Calculated properties

FeMn2Si2 (Immm), on the lattice of FeTi2Si2 | GGA-PBEsol | bulk modulus B_0: 82 GPa
ZnFe2V3O11 (P-1, triclinic) | r2SCAN+U | bulk modulus B_0: 101 GPa
W2RuNi2Si4 (P3m1, trigonal) | GGA-PBEsol | bulk modulus B_0: 197 GPa
NdBi (Fm-3m) | r2SCAN+rVV10 | bulk modulus B_0: 57 GPa
Cs2Li2NpS4 (C2/m) | r2SCAN+rVV10 | bulk modulus B_0: 37 GPa
Sc2FeAlC (P4/mmm, tetragonal) | r²SCAN | bulk modulus B_0: 113 GPa
Na2BaCuV2O8 (C2/c) | r²SCAN | bulk modulus B_0: 73 GPa
Lu2ZrO5 (Cmcm, orthorhombic) | r²SCAN | bulk modulus B_0: 159 GPa
Ba2Au3Al4Sn (P-4m2) | r²SCAN | bulk modulus B_0: 69 GPa
Hg2SeS (P3m1) | r2SCAN+rVV10 | bulk modulus B_0: 56 GPa
Sc4Mg5Ag (P4/mmm, tetragonal) | r²SCAN | bulk modulus B_0: 54 GPa
rhombohedral Sb2Te3 | optB88-vdW, Reuss's bound, as under hydrostatic pressure | bulk modulus B_0: 25 GPa; vs measured: bulk modulus 44.8 GPa (single crystal)
CsNa2Sb (Fm-3m) | r²SCAN | bulk modulus B_0: 19 GPa
LaPdAuGe2 (P4/nmm, tetragonal) | r²SCAN | bulk modulus B_0: 111 GPa
ThTe2 (P-3m1, trigonal) | r2SCAN+rVV10 | bulk modulus B_0: 21 GPa
TiHS (P-6m2, hexagonal) | r²SCAN | bulk modulus B_0: 141 GPa
Mg2Zn4Ga3 (P-1) | r²SCAN | bulk modulus B_0: 68 GPa
SrAu6Zn6 (Immm, orthorhombic) | r²SCAN | bulk modulus B_0: 104 GPa
LaCdPS (R-3m) | BEEF-vdW | bulk modulus B_0: 55 GPa
Y2MnGe2 (C2/m, monoclinic) | r²SCAN | bulk modulus B_0: 83 GPa
Ti4GaSiN2 (P-6m2, hexagonal) | PET-OMat-S (machine-learned potential) | bulk modulus B_0: 162 GPa
CsMnGaF7 (C2, monoclinic) | r2SCAN+U | bulk modulus B_0: 46 GPa
VWMo2 (P4/mmm, tetragonal) | r²SCAN | bulk modulus B_0: 266 GPa
K2Sc2ZrS6 (C2/m) | r2SCAN+rVV10 | bulk modulus B_0: 45 GPa